{"compound": "γ-AlTi", "method": "PBEsol", "lowest optical-branch frequency at the BZ center (negative for an imaginary mode) [cm-1]": 270.8, "average linear thermal expansion coefficient at 300 K [10⁻⁶/K]": 9.205, "Grüneisen parameter at 300 K": 1.386, "isobaric heat capacity at 300 K [J/(mol K)]": 46.12, "S(298.15 K) [J/(mol K)]": 48.26, "expt.": "AlTi (δ): standard entropy 52.3 J/(mol K) (298 K); AlTi (L1_0, P4/mmm): linear thermal expansion coefficient 11 10⁻⁶/K"}
{"compound": "As4BeMgSi2", "space_group": "I-4", "method": "r2SCAN", "lowest optical-branch frequency at the BZ center (negative for an imaginary mode) [cm-1]": 99.37, "average linear thermal expansion coefficient at 300 K [10⁻⁶/K]": 5.137, "Grüneisen parameter at 300 K": 0.679, "isobaric heat capacity at 300 K [J/(mol K)]": 172.08, "S(298.15 K) [J/(mol K)]": 202.56}
{"compound": "BaSb", "space_group": "P-6m2", "method": "r2SCAN", "lowest optical-branch frequency at the BZ center (negative for an imaginary mode) [cm-1]": 79.49, "average linear thermal expansion coefficient at 300 K [10⁻⁶/K]": 13.08, "linear thermal expansion coefficient perpendicular to the c axis at 300 K [10⁻⁶/K]": 12.03, "linear thermal expansion coefficient parallel to the c axis at 300 K [10⁻⁶/K]": 15.18, "Grüneisen parameter at 300 K": 1.139, "isobaric heat capacity at 300 K [J/(mol K)]": 49.78}
{"compound": "alpha-quartz O2Si", "system": "pressure: 4.5 GPa", "method": "PET-OMAD-S (machine-learned potential)", "lowest optical-branch frequency at the BZ center (negative for an imaginary mode) [cm-1]": 139.1, "average linear thermal expansion coefficient at 300 K [10⁻⁶/K]": 7.925, "linear thermal expansion coefficient perpendicular to the c axis at 300 K [10⁻⁶/K]": 10.07, "linear thermal expansion coefficient parallel to the c axis at 300 K [10⁻⁶/K]": 3.635, "Grüneisen parameter at 300 K": 0.597, "isobaric heat capacity at 300 K [J/(mol K)]": 44.82, "expt.": "O2Si (low quartz, P3121) at ambient pressure: linear thermal expansion coefficient 14.6 10⁻⁶/K (polycrystal, 273 to 683 K); O2Si (quartz, P3121) at ambient pressure: linear thermal expansion coefficient 14 10⁻⁶/K (in the basal plane, typical value), linear thermal expansion coefficient 7.97 10⁻⁶/K (along c, 273 to 353 K), Grüneisen parameter 0.667 (thermal Grüneisen parameter), heat capacity 45.3 J/(mol K) (single crystal, 293 K)"}